The (10-10) facet of Al₃NiPt₂Hf₃ (P-62m) (6.1 Å thin film) was studied in PBEsol+DMFT, where its electronic specific-heat coefficient γ equals 20.781 mJ/(mol K²).
Pd₃MnLa₂As₄ (P-4m2) was studied in DFT (r2SCAN), where its energy above hull (E_hull) equals 34 meV atom⁻¹, its cohesive energy E_c equals 4.47 eV per atom, its density of states at the Fermi energy equals 0.37 per eV per atom, its unrenormalised electronic heat capacity coefficient equals 8.7 mJ/(mol K²) and its volumetric mass density equals 7.96 g/cm^3.
Nb₂LaO₆ (C2/m) was studied in DFT (r2SCAN), where its energy above hull (E_hull) equals 70 meV atom⁻¹, its cohesive energy E_c equals 6.90 eV per atom, its density of states at the Fermi energy equals 0.08 per eV per atom, its unrenormalised electronic heat capacity coefficient equals 1.62 mJ/(mol K²) and its volumetric mass density equals 5.45 g/cm^3.
Within PBEsol+DMFT, Ti₂TaN₃ (P6₃mc) (with the lattice vectors of TaW₂N₃) is found to have an electronic specific-heat coefficient γ of 26.070 mJ/(mol K²).